[SevenNet-0 (machine-learned potential)] InZnAsO in R-3m: polycrystalline shear modulus in the Voigt-Reuss-Hill approximation = 8.31 GPa, E_VRH = 24.12 GPa, elastic modulus C11 = 110.5 GPa, elastic modulus C12 = 77.24 GPa, elastic modulus C13 = 63.30 GPa, elastic modulus C33 = 115.4 GPa
[SevenNet-l3i5 (machine-learned potential)] orthorhombic Y-Ni-In compound YNi2In in Pmma: polycrystalline shear modulus in the Voigt-Reuss-Hill approximation = 26.69 GPa, E_VRH = 72.68 GPa, Voigt-Reuss-Hill Poisson ratio ν_VRH = 0.361, aggregate compressional wave velocity V_P = 4.091 km s⁻¹, transverse wave speed c_T in a polycrystalline solid = 1.906 km s⁻¹, Debye temperature from elastic constants = 243.2 K
[MACE-MPA-0 (machine-learned potential)] hexagonal C3NbSi2 in P6_3mc: polycrystalline shear modulus in the Voigt-Reuss-Hill approximation = 75.66 GPa, E_VRH = 194.9 GPa, elastic modulus C11 = 279.2 GPa, elastic modulus C12 = 104.7 GPa, elastic modulus C13 = 88.70 GPa, elastic modulus C33 = 257.3 GPa
[MACE-MPA-0 (machine-learned potential)] tetragonal Ag2Au2SnSb (silver gold tin antimonide) in P4mm: polycrystalline shear modulus in the Voigt-Reuss-Hill approximation = 15.13 GPa, E_VRH = 42.45 GPa, elastic modulus C11 = 81.94 GPa, elastic modulus C12 = 70.45 GPa, elastic modulus C13 = 62.64 GPa, elastic modulus C33 = 99.79 GPa
[CHGNet 0.3.0 (machine-learned potential)] KFeO3 in Pm-3m: polycrystalline shear modulus in the Voigt-Reuss-Hill approximation = 57.51 GPa, E_VRH = 148.5 GPa, elastic modulus C11 = 205.1 GPa, elastic modulus C12 = 74.84 GPa, elastic modulus C44 = 52.94 GPa, highest zone-center phonon frequency of the computed cell = 431.7 cm⁻¹
[MACE-MPA-0 (machine-learned potential)] hexagonal HfIrGe (hafnium iridium germanide) in P-6m2: polycrystalline shear modulus in the Voigt-Reuss-Hill approximation = 60.30 GPa, E_VRH = 162.4 GPa, elastic modulus C11 = 339.5 GPa, elastic modulus C12 = 223.6 GPa, elastic modulus C13 = 90.92 GPa, elastic modulus C33 = 208.3 GPa
[PET-OMat-S (machine-learned potential)] triclinic AlIn2P2Sb2Ti in P1: polycrystalline shear modulus in the Voigt-Reuss-Hill approximation = 16.66 GPa, E_VRH = 45.10 GPa, Voigt-Reuss-Hill Poisson ratio ν_VRH = 0.354, aggregate compressional wave velocity V_P = 4.055 km s⁻¹, transverse wave speed c_T in a polycrystalline solid = 1.929 km s⁻¹, Debye temperature from elastic constants = 212.0 K
[EAM (force field)] tetragonal Ag-Cu compound Ag2Cu5 in I4/mmm, initialized in the I4/mmm phase: polycrystalline shear modulus in the Voigt-Reuss-Hill approximation = 44.87 GPa, E_VRH = 121.4 GPa, elastic modulus C11 = 226.4 GPa, elastic modulus C12 = 85.88 GPa, elastic modulus C13 = 123.3 GPa, elastic modulus C33 = 143.8 GPa
[MACE-MPA-0 (machine-learned potential)] rhombohedral GeHfO3 in R3m: polycrystalline shear modulus in the Voigt-Reuss-Hill approximation = 49.37 GPa, E_VRH = 129.9 GPa, elastic modulus C11 = 234.4 GPa, elastic modulus C12 = 116.0 GPa, elastic modulus C13 = 70.70 GPa, elastic modulus C33 = 135.3 GPa
[GGA-PBEsol] trigonal CsKCd2Sb2 (cesium potassium cadmium antimonide) in P-3m1: polycrystalline shear modulus in the Voigt-Reuss-Hill approximation = 15.33 GPa, E_VRH = 37.71 GPa, elastic modulus C11 = 71.03 GPa, elastic modulus C12 = 26.38 GPa, elastic modulus C13 = 8.31 GPa, elastic modulus C33 = 22.30 GPa
[PET-OMAD-S (machine-learned potential)] orthorhombic MgSe3TeZn3 in Pmm2: polycrystalline shear modulus in the Voigt-Reuss-Hill approximation = 21.68 GPa, E_VRH = 57.38 GPa, Voigt-Reuss-Hill Poisson ratio ν_VRH = 0.323, aggregate compressional wave velocity V_P = 4.109 km s⁻¹, transverse wave speed c_T in a polycrystalline solid = 2.100 km s⁻¹, Debye temperature from elastic constants = 240.5 K
[PET-OMat-S (machine-learned potential)] monoclinic Cu2GeHgSSeTe2 in Cm: polycrystalline shear modulus in the Voigt-Reuss-Hill approximation = 19.63 GPa, E_VRH = 52.12 GPa, Voigt-Reuss-Hill Poisson ratio ν_VRH = 0.327, aggregate compressional wave velocity V_P = 3.520 km s⁻¹, transverse wave speed c_T in a polycrystalline solid = 1.784 km s⁻¹, Debye temperature from elastic constants = 201.5 K
[SevenNet-0 (machine-learned potential)] Y4PdZn in P4/mmm: polycrystalline shear modulus in the Voigt-Reuss-Hill approximation = 14.10 GPa, E_VRH = 38.97 GPa, elastic modulus C11 = 80.63 GPa, elastic modulus C12 = 52.83 GPa, elastic modulus C13 = 43.01 GPa, elastic modulus C33 = 64.33 GPa
[SevenNet-l3i5 (machine-learned potential)] hexagonal Pd6SnTe2 (palladium tin telluride) in P-62m: polycrystalline shear modulus in the Voigt-Reuss-Hill approximation = 19.32 GPa, E_VRH = 55.24 GPa, elastic modulus C11 = 184.5 GPa, elastic modulus C12 = 140.9 GPa, elastic modulus C13 = 117.8 GPa, elastic modulus C33 = 125.0 GPa
[GGA-PBEsol] orthorhombic ordered Ge0.7Si0.3 in Imm2: polycrystalline shear modulus in the Voigt-Reuss-Hill approximation = 53.95 GPa, E_VRH = 130.8 GPa, Voigt-Reuss-Hill Poisson ratio ν_VRH = 0.212, Vickers hardness H_V from an empirical formula = 8.147 GPa, aggregate compressional wave velocity V_P = 5.728 km s⁻¹
[PET-OMAD-S (machine-learned potential)] B5PN2Sb2 in I-4m2: polycrystalline shear modulus in the Voigt-Reuss-Hill approximation = 48.15 GPa, E_VRH = 132.3 GPa, elastic modulus C11 = 302.4 GPa, elastic modulus C12 = 112.9 GPa, elastic modulus C13 = 100.5 GPa, elastic modulus C33 = 341.1 GPa
[r²SCAN] cubic VFe3Se4 (vanadium iron selenide) in P-43m (remark: doubtful): polycrystalline shear modulus in the Voigt-Reuss-Hill approximation = 17.08 GPa, E_VRH = 43.73 GPa, elastic modulus C11 = 62.81 GPa, elastic modulus C12 = 18.24 GPa, elastic modulus C44 = 14.29 GPa, largest single-site spin moment (m_max) = 3.262 μB
[SevenNet-l3i5 (machine-learned potential)] rhombohedral Ni-Sn compound Ni3Sn2 in R-3m: polycrystalline shear modulus in the Voigt-Reuss-Hill approximation = 38.32 GPa, E_VRH = 103.7 GPa, elastic modulus C11 = 178.7 GPa, elastic modulus C12 = 106.7 GPa, elastic modulus C13 = 77.49 GPa, elastic modulus C33 = 176.2 GPa
[MACE-MPA-0 (machine-learned potential)] orthorhombic MoPdSi (molybdenum palladium silicide) in Pnma (remark: doubtful: it relaxed to a cell whose proportions differ from the given one's by over 8%): polycrystalline shear modulus in the Voigt-Reuss-Hill approximation = 83.53 GPa, E_VRH = 224.1 GPa, Voigt-Reuss-Hill Poisson ratio ν_VRH = 0.341, aggregate compressional wave velocity V_P = 6.142 km s⁻¹, transverse wave speed c_T in a polycrystalline solid = 3.015 km s⁻¹, Debye temperature from elastic constants = 419.4 K
[PET-OMAD-S (machine-learned potential)] cubic Au3PS4 in P-43m: polycrystalline shear modulus in the Voigt-Reuss-Hill approximation = 12.23 GPa, E_VRH = 34.92 GPa, elastic modulus C11 = 92.13 GPa, elastic modulus C12 = 75.70 GPa, elastic modulus C44 = 15.96 GPa, Voigt-Reuss-Hill Poisson ratio ν_VRH = 0.428
[EAM (force field)] monoclinic Fe-Co-Pt compound Fe3CoPt2 in P2/m: polycrystalline shear modulus in the Voigt-Reuss-Hill approximation = 45.57 GPa, E_VRH = 126.1 GPa, highest zone-center phonon frequency of the computed cell = 268.8 cm⁻¹, Voigt-Reuss-Hill Poisson ratio ν_VRH = 0.384, aggregate compressional wave velocity V_P = 4.163 km s⁻¹, transverse wave speed c_T in a polycrystalline solid = 1.808 km s⁻¹
[Stillinger-Weber (force field)] monoclinic Cd2HgZnS4 (cadmium mercury zinc sulfide) in Pm: polycrystalline shear modulus in the Voigt-Reuss-Hill approximation = 31.35 GPa, E_VRH = 81.10 GPa, Voigt-Reuss-Hill Poisson ratio ν_VRH = 0.293, aggregate compressional wave velocity V_P = 4.436 km s⁻¹, transverse wave speed c_T in a polycrystalline solid = 2.399 km s⁻¹, Debye temperature from elastic constants = 277.9 K
[MACE-MPA-0 (machine-learned potential)] orthorhombic GaIn4P4Sb in Imm2: polycrystalline shear modulus in the Voigt-Reuss-Hill approximation = 24.50 GPa, E_VRH = 64.74 GPa, Voigt-Reuss-Hill Poisson ratio ν_VRH = 0.321, Vickers hardness H_V from an empirical formula = 3.700 GPa, aggregate compressional wave velocity V_P = 4.433 km s⁻¹, transverse wave speed c_T in a polycrystalline solid = 2.275 km s⁻¹
[SevenNet-0 (machine-learned potential)] ZnAl4P4S in R3m: polycrystalline shear modulus in the Voigt-Reuss-Hill approximation = 30.48 GPa, E_VRH = 81.21 GPa, elastic modulus C11 = 124.9 GPa, elastic modulus C12 = 60.49 GPa, elastic modulus C13 = 54.31 GPa, elastic modulus C33 = 138.9 GPa